compound  space group  functional  result
Ge₉C  Cm, #8  PET-OMAD-S (machine-learned potential)  volume of the unit cell 403.0 Å³; number of atoms in the cell 20
Ba₂InO₃Cl  P4/nmm, #129  r2SCAN meta-GGA  volume of the unit cell 270.6 Å³; number of atoms in the cell 14
NaAg₂  Fd3̄m, #227  PET-OMAD-S (machine-learned potential)  volume of the unit cell (Z = 8) 483.8 Å³; volume per atom 20.16 Å³
Ti₆Co₂Zn  Immm, #71  r2SCAN meta-GGA  volume of the unit cell (36 atoms) 554.0 Å³
TlYFeCl₆  C2, #5  r²SCAN+U+rVV10  volume of the unit cell 524.3 Å³; number of atoms in the cell 18
CdGaPTe  R3m, #160  DFT (PBEsol)  volume of the unit cell (hexagonal axes, Z = 3) 315.7 Å³; volume per atom 26.31 Å³
Pb2STe  R-3m  DFT (PBEsol)  volume of the unit cell (hexagonal axes, 12 atoms) 351.6 Å³; volume per atom 29.30 Å³
Ba₂C₂Cl  C2/c, #15  vdW-DF-cx  volume of the unit cell (20 atoms) 502.9 Å³; volume per atom 25.14 Å³